1T-stannic sulfide, at 4.5 GPa by PBEsol+D3(BJ) => atomic volume 19.5 Å³/atom
Ag₃Pb intermetallic (Pm3̄m) by PBE => speed of sound (shear waves, polycrystal) 1.171 km s⁻¹, Debye temperature derived from elastic moduli 143.8 K
Ce₃Ga₂B₁₂ (cerium gallium boride) (I4₁/amd) by r2SCAN (remark: the magnetic order is undecided) => maximum on-site magnetic moment 0.99 Bohr magnetons, μ_0M_s 0.12 T, abs(P(EF)) 20 %
anti-La2O3-type Mg₃Sb₂, -0.5% [112̄0] uniaxial strain by PET-MAD-S 1.6+D3(BJ) (machine-learned potential) => lowest ω_opt(Γ) (< 0 if imaginary) 80.06 cm⁻¹
potassium molybdate(VI) (K₂MoO₄) (Pnma) by r2SCAN => ρ 3.01 g/cm^3, formation energy with respect to competing phases 14 meV per atom, E_coh per atom 4.94 eV per atom; vs experimental value: K2MoO4 (monoclinic, C2/m): density 3.105 g/cm³ (X-ray powder diffraction)
MgAl₃ intermetallic (Pm3̄m) by r2SCAN => ρ 2.54 g/cm^3, formation energy with respect to competing phases 17 meV per atom, E_coh per atom 3.12 eV per atom, density of states at the Fermi energy 0.34 per eV per atom
zinc-blende ZnS (F4̄3m), +1.6% [001] uniaxial strain by PW91 => calculated electronic band gap 1.94 eV; vs experimental value: unstrained ZnS (sphalerite, F-43m): band gap 3.6 eV (at Γ)
LaNiRhAs₂ (lanthanum nickel rhodium arsenide) (P4/nmm) by r2SCAN => r2SCAN plasma frequency 4.14 eV, line resistivity at 8 nm linewidth and 300 K (square cross-section, r2SCAN) 51.9 micro-ohm cm, electrical resistivity due to phonon scattering at 77 K, calculated with Ziman's formula and the r2SCAN functional 10.21 micro-ohm cm, temperature coefficient of resistivity (TCR) due to electron-phonon scattering at room temperature, calculated with r2SCAN 0.346 % per K, Drude relaxation time at room temperature (r2SCAN) 5.8 fs, resistivity anisotropy ρ_max/ρ_min 2.52